{"formula": "LiYTeSe", "sg": "R3m", "xc": "r²SCAN+rVV10", "D_calc [g cm⁻³]": 4.91, "energy relative to the most stable decomposition products [meV per atom]": 16, "cohesive energy of the solid [eV per atom]": 4.52}
{"formula": "amorphous Ge28Te48Se24", "xc": "r²SCAN+rVV10", "remark": "a learned potential made the glass", "material density [g cm⁻³]": 5.02}